First-principles data

Task: estimate the PBE result for zinc blende BP.
Answer: unit cell volume (8 atoms) 93.96 Å³ and volume per atom 11.74 Å³

Task: estimate the MACE-MPA-0 (machine-learned potential) result for Ba2SrLu2O5Te (I4/mmm, No. 139).
Answer: volume of the unit cell 889.4 Å³, number of formula units Z 4 and volume per atom 20.21 Å³

Task: estimate the PET-OMat-S (machine-learned potential) result for ordered Ti2Al0.5Ga0.5 (Cmmm, No. 65).
Answer: volume of the conventional unit cell (12 atoms) 198.8 Å³

Task: estimate the r2SCAN result for Li3Ce2ThSe6 (C2/m, No. 12).
Answer: unit cell volume (Z = 2) 603.1 Å³

Q: What does PET-MAD-S 1.6 (machine-learned potential) give for Na2CdF6 (Fm-3m, No. 225)?
A: The unit cell volume (Z = 4) is 496.0 Å³.

Q: What does r2SCAN give for V4Ni2Pd (Cmmm)?
A: The unit cell volume is 177.9 Å³ and the number of atoms in the cell is 14.

Q: What does MACE-MPA-0 (machine-learned potential) give for MnFe2In3 (Cmmm, No. 65)?
A: The unit-cell volume is 203.3 Å³ and the number of atoms in the cell is 12.

Q: What does HSE06 give for Ni2SiO4 (Fd-3m, No. 227)?
A: The volume of the conventional unit cell (56 atoms) is 521.3 Å³.

Task: estimate the PBEsol result for BaPtSn (P-6m2, No. 187).
Answer: volume of the conventional unit cell (Z = 1) 85.83 Å³

Task: estimate the PBE result for C54 TiSi2.
Answer: conventional cell volume 341.3 Å³, number of formula units Z 8 and volume per atom 14.22 Å³

Q: What does PET-OMAD-S (machine-learned potential) give for CdAl4P4S (Cm, No. 8)?
A: The cell volume V is 422.6 Å³ and the number of atoms in the cell is 20.

Q: What does r2SCAN give for Ca3MoO6 (R3)?
A: The unit-cell volume (hexagonal axes) is 397.8 Å³ and the number of formula units Z is 3.

Task: estimate the LDA result for PSnF7 (P-1).
Answer: unit cell volume (Z = 2) 206.6 Å³

Task: estimate the PET-OMat (a learned potential that was trained on PBE), at its own relaxed structure and not DFT's result for Th3N4 (R-3m, No. 166).
Answer: volume of the unit cell (hexagonal axes, 21 atoms) 358.5 Å³ and volume per atom 17.07 Å³

Q: What does PBE+U give for YFeO3 (Pm-3m, No. 221) (remark: doubtful)?
A: The volume of the conventional unit cell is 58.81 Å³ and the number of formula units Z is 1.

Task: estimate the r2SCAN+D3(BJ) result for P (Pa-3, No. 205).
Answer: unit cell volume 280.0 Å³ and number of atoms in the cell 8

Task: estimate the r2SCAN result for K2S2O7 (C2/m, No. 12).
Answer: cell volume (Z = 2) 367.8 Å³

Task: estimate the B3LYP result for delafossite CuAlO2 (R-3m, No. 166).
Answer: cell volume (hexagonal axes, 12 atoms) 122.5 Å³

Q: What does r2SCAN give for CoReN2 (P-6m2, No. 187)?
A: The cell volume (Z = 1) is 43.00 Å³ and the volume per atom is 10.75 Å³.

Q: What does r2SCAN give for TiBeSi (Pnma)?
A: The cell volume is 147.1 Å³ and the number of atoms in the cell is 12.

Task: estimate the PET-MAD-S 1.6 (machine-learned potential) result for Ta2AsP (Cm).
Answer: unit cell volume 264.1 Å³, number of formula units Z 4 and volume per atom 16.51 Å³

Q: What does r2SCAN+rVV10 give for SrPbSnF6 (Cmcm, No. 63)?
A: The unit cell volume (Z = 4) is 622.1 Å³.

Q: What does r2SCAN give for MgCo6Ge6 (P6/mmm)?
A: The unit cell volume (13 atoms) is 166.1 Å³.

Task: estimate the r2SCAN+SOC result for RuCu7 (P4/mmm, No. 123).
Answer: unit-cell volume (8 atoms) 94.45 Å³